With r²SCAN+rVV10 with HSE06 band edges, we obtain for interstitial indium in wurtzite InSb (remark: further charges may be stable) a (0/+1) donor level above the valence band of 0.37 eV and a (0/+1) donor level below the conduction band of 0.00 eV.
With PET-MAD-S 1.6 (machine-learned potential), we obtain for In₂Al₂PSb₃ (P3m1, No. 156) a lowest optical phonon frequency at Γ (imaginary shown as negative) of 31.84 cm-1.
With r²SCAN+rVV10, we obtain for Sr2GaAlTe5 (Cmc21) a ΔEf of -1.11 eV per atom.
With DFT (r2SCAN), we obtain for LaRuSiO₅ (P2₁/c, No. 14) a density of 5.65 g/cm³, an energy relative to the most stable decomposition products of 164 meV per atom and an E_coh per atom of 6.21 eV per atom.
Calculations on the GeS(100)/rhombohedral Ga₂O₃(0001) heterointerface with r²SCAN+rVV10 with HSE06 band edges yield a VBO (GeS relative to Ga₂O₃) of 2.58 eV and a CBO (GeS relative to Ga₂O₃) of -0.36 eV.
Calculations on CB electrons in Sr₂BN₂F (Pnma, No. 62) with HSE06+SOC yield a peak thermoelectric power factor per relaxation time at 300 K for a thermopower magnitude of 100 μV/K or more of 2.8 ×10¹⁰ W/(m K² s), a peak thermoelectric power factor per relaxation time at 600 K for a thermopower magnitude of 100 μV/K or more of 7.9 ×10¹⁰ W/(m K² s) and a peak thermoelectric power factor per relaxation time at 900 K for a thermopower magnitude of 100 μV/K or more of 20 ×10¹⁰ W/(m K² s).
With DFT (r2SCAN), we obtain for the (100) surface plane of Li₂AlO(BO₃) (P2₁/c, No. 14) (outermost layer O, subsurface Li, from the bulk band edges) a surface ionisation energy of 7.25 eV.
With r²SCAN+rVV10, we obtain for C₁₂H₂₈O₄P₂S₄ (P1̄, No. 2) a mean Bader atomic volume of carbon of 8.9 Å³, a mean Bader atomic volume of hydrogen of 7.0 Å³, a mean Bader atomic volume of phosphorus of 5.6 Å³, a mean Bader atomic volume of oxygen of 14.5 Å³ and a mean Bader atomic volume of sulfur of 31.5 Å³.
With DFT (r2SCAN), we obtain for Zr₃C₂N (P3̄m1, No. 164) a plasma energy ħω_p along a of 5.6 eV and a c-axis plasma frequency of 4.1 eV.
With r²SCAN+rVV10, we obtain for Sr6TeSe5 (C2/m) (at 600 K) an ω at 50% κph accumulation (100 nm grains) of 64 cm-1 and an ω at 90% κph accumulation (100 nm grains) of 111 cm-1.
Calculations on Fm-3m Mg2Ge(111) on F-43m ZnSe(110) with r²SCAN+rVV10 with HSE06 band edges yield a VBO (Mg₂Ge relative to ZnSe) of 1.21 eV and a CBO (Mg₂Ge relative to ZnSe) of -0.707 eV.
Calculations on Zr₄MnCu (I422, No. 97) (double counting: fixed, bands: r2scan, kelvin: 600) with r²SCAN+DMFT at 600 K with a fixed double counting, paramagnetic yield an energy gap from paramagnetic DMFT of 0.0 eV, a DMFT mass enhancement of 1.40, a Sommerfeld constant per formula unit calculated within DMFT of 34.8 mJ/(mol K²), a largest long-time local moment (z component, paramagnetic DMFT) of 1.33 μB and a largest instantaneous local magnetic moment along one axis from DMFT of 2.37 μB.
Calculations on Ir₄Cu₂B₃ (Amm2, No. 38) with DFT (r2SCAN) yield a C11 of 534 GPa, a C12 of 171 GPa, a C13 of 186 GPa, a C22 of 479 GPa, a C23 of 197 GPa and a C33 of 325 GPa.
Calculations on CaIn (Pm3̄m, No. 221) (at the lattice parameters of CaLi) with v2-sregTM yield a DOS near EF (about ±0.2 eV) of 0.534 states/eV per atom and an average Fermi velocity of 8.821 10⁵ m/s.
With r²SCAN+SOC, we obtain for hole-type charge carriers in Hg₂ZnO₃ (Cmc2₁, No. 36) (remark: The undoped crystal's own electrons and holes change the coefficient by 10 μV/K or more up to 10²⁰ per cm³ at 300 K, up to 10²⁰ at 600 K and up to 10²¹ at 900 K, and the second set's often at heavier doping and lower temperature too. Those values, of which some even have their sign reversed, hang on the gap, and on giving electrons and holes the same relaxation time. r2SCAN usually makes a gap too narrow. HSE06 gives these bands a gap of 0.08 eV) a thermopower at 300 K for a doping level of 1e+18 cm⁻³ of -44 μV/K, a thermopower at 300 K for a doping level of 1e+19 cm⁻³ of 27 μV/K, a thermopower at 300 K for a doping level of 1e+20 cm⁻³ of 154 μV/K and a thermopower at 300 K for a doping level of 1e+21 cm⁻³ of 68 μV/K.
With DFT (r2SCAN), we obtain for platinum dissolved at low concentration in δ-AuSn (remark: it replaces Au) a solution energy E_sol at solute saturation of 0.06 eV and a volume change of the host lattice of -6.2 Å³ per solute atom.
With hybrid DFT (HSE06), we obtain for the (101̄1) surface plane of CaMg₂P₂O₈ (P3̄, No. 147) (t_film = 7.7 Å) an average nearest-neighbour interatomic distance of 1.653 angstrom, an extent of the slab's atomic coordinates along the surface normal of 6.312 angstrom and a shortest nearest-neighbor distance of 1.509 angstrom.
Calculations on VRh₃ (P6₃/mmc, No. 194) with DFT (r2SCAN) yield a Vzz(V) of -1.37 ×10²¹ V/m², a ηQ(V) of 0.00, an abs(CQ) for V of 1.73 MHz, a highest nuclear quadrupole resonance frequency of vanadium of 0.370 MHz, a Vzz(Rh) of 2.51 ×10²¹ V/m² and a ηQ(Rh) of 0.83.
With DFT (r2SCAN), we obtain for Nb₂Ga (I4/mcm, No. 140) an average partial charge on niobium by Bader partitioning of 0.56 e and an average partial charge on gallium by Bader partitioning of -1.12 e.
With DFT (r2SCAN), we obtain for Pd₂PtAg₅ (Immm, No. 71) a reflectivity for light of wavelength 450 nm of 54 %, a reflectivity for light of wavelength 550 nm of 56 %, a reflectivity for light of wavelength 633 nm of 61 % and a reflectivity for light of wavelength 650 nm of 61 %.
With r²SCAN+rVV10, we obtain for C₁₈H₂₄CuN₁₂O₁₀V₂ (P1̄, No. 2) a nearest-neighbour N–H distance of 1.02 angstrom, a nearest-neighbour C–H distance of 1.07 angstrom, a nearest-neighbour C–N distance of 1.32 angstrom, an O–O nearest-neighbor distance of 1.44 angstrom, a nearest-neighbour V–O distance of 1.61 angstrom and a nearest-neighbour Cu–N distance of 1.99 angstrom.
Calculations on Ca₃Pd₂P₃ (Cmcm, No. 63) with DFT (r2SCAN) yield an ε″ (interband, 0.5 eV) of 10, an ε″ (interband, 0.75 eV) of 3.5, an ε″ (interband, 1 eV) of 3.2, an ε″ (interband, 1.25 eV) of 5.1, an ε″ (interband, 1.5 eV) of 9.4 and an ε″ (interband, 2 eV) of 8.7.
With r²SCAN+rVV10 with HSE06 band edges, we obtain for the Nb₂O₅(100)/MoSe₂(0001) heterointerface a VBO (Nb₂O₅ relative to MoSe₂) of -2.91 eV and a CBO (Nb₂O₅ relative to MoSe₂) of -0.200 eV.
Calculations on TiPd₃Au₄ (Immm, No. 71) with DFT (r2SCAN) yield a Re(ε) at 633 nm of -11 and an imaginary part of the dielectric constant at a wavelength of 633 nm of 38.